## TaMoC2 (P-6m2)
r2SCAN results
lowest zone-center optical phonon frequency (negative if imaginary): 152.2 cm⁻¹
300 K lattice-scattering resistivity in the basal plane: 29.08 uOhm cm
c-axis electron-phonon resistivity at 300 K: 89.35 uOhm cm
λ$_{e}$-ph: 0.760
electron mean free path at 300 K: 3.244 nm

## GaBP$_{2}$ (P$\bar{4}$m2), lattice parameters set to GaBAs$_{2}$ values
PBEsol results
lowest zone-center optical phonon frequency (negative if imaginary): 174.3 cm⁻¹